Computed values

monoclinic potassium bismuth plutonium sulfide (K₃Bi₂PuS₆) (C2/m, no. 12) / r2SCAN+rVV10 / mean Bader charge (K): 0.80 e / mean Bader charge (Bi): 1.38 e / mean Bader charge (Pu): 1.83 e / mean Bader charge (S): -1.17 e
tetragonal Tl₃Mn₂Cl₂F₅ (I4/mmm, no. 139) / r2SCAN+U+rVV10 / mean Bader charge (Tl): 0.81 e / mean Bader charge (Mn): 1.62 e / mean Bader charge (Cl): -0.72 e / mean Bader charge (F): -0.84 e
tetragonal Ta-Cu-Zn compound TaCu₂Zn (P4mm, no. 99) / r²SCAN / mean Bader charge (Ta): 0.70 e / mean Bader charge (Cu): -0.26 e / mean Bader charge (Zn): -0.18 e
monoclinic rubidium plutonium zirconium telluride (Rb₂Pu₂ZrTe₆) (C2/m, no. 12) / r2SCAN+rVV10 / mean Bader charge (Rb): 0.79 e / mean Bader charge (Pu): 1.60 e / mean Bader charge (Zr): 1.86 e / mean Bader charge (Te): -1.11 e
triclinic C₂H₉AsN₄O₄S (P1̄, no. 2) / r2SCAN+rVV10 / mean Bader charge (C): 1.34 e / mean Bader charge (H): 0.54 e / mean Bader charge (As): 2.82 e / mean Bader charge (O): -1.24 e / mean Bader charge (N): -1.32 e / mean Bader charge (S): -0.06 e
cubic titanium rhodium nitride (Ti₄Rh₂N) (Fd3̄m, no. 227) / r²SCAN / mean Bader charge (Ti): 1.42 e / mean Bader charge (Rh): -1.92 e / mean Bader charge (N): -1.84 e
Dy2Te5O13 (P-1) / r2SCAN+rVV10 / mean Bader charge (Dy): 2.28 e / mean Bader charge (Te): 2.41 e / mean Bader charge (O): -1.28 e
orthorhombic strontium gallium phosphide (Sr₃Ga₂P₄) (Pnnm, no. 58) / r2SCAN+rVV10 / mean Bader charge (Sr): 1.43 e / mean Bader charge (Ga): 0.78 e / mean Bader charge (P): -1.46 e
orthorhombic magnesium manganese ruthenium arsenide (Mg₂MnRuAs₂) (Ibam, no. 72) / r²SCAN / mean Bader charge (Mg): 1.60 e / mean Bader charge (Mn): 0.48 e / mean Bader charge (Ru): -0.77 e / mean Bader charge (As): -1.46 e
Tl5Nb2S4Br9 (Immm) / r2SCAN+rVV10 / mean Bader charge (Tl): 0.70 e / mean Bader charge (Nb): 1.77 e / mean Bader charge (S): -0.39 e / mean Bader charge (Br): -0.61 e
monoclinic Sc-Fe-In compound Sc₂Fe₂In (C2/m, no. 12) / r²SCAN / mean Bader charge (Sc): 1.36 e / mean Bader charge (Fe): -0.89 e / mean Bader charge (In): -0.93 e
orthorhombic La-Pd compound La₃Pd₄ (Cmcm, no. 63) / r²SCAN / mean Bader charge (La): 1.43 e / mean Bader charge (Pd): -1.07 e
tetragonal BaRh₂AsP (I4mm, no. 107) / r²SCAN / mean Bader charge (Ba): 1.30 e / mean Bader charge (Rh): -0.21 e / mean Bader charge (As): -0.43 e / mean Bader charge (P): -0.43 e
orthorhombic Ti-Rh-Sn compound TiRh₈Sn₂ (Immm, no. 71) / r²SCAN / mean Bader charge (Ti): 1.56 e / mean Bader charge (Rh): -0.38 e / mean Bader charge (Sn): 0.73 e
hexagonal magnesium nickel boride (MgNi₃B₂) (P6₄22, no. 181) / r²SCAN / mean Bader charge (Mg): 1.63 e / mean Bader charge (Ni): -0.30 e / mean Bader charge (B): -0.37 e
cubic barium nickel arsenide (BaNiAs) (P2₁3, no. 198) / r²SCAN / mean Bader charge (Ba): 1.22 e / mean Bader charge (Ni): -0.24 e / mean Bader charge (As): -0.99 e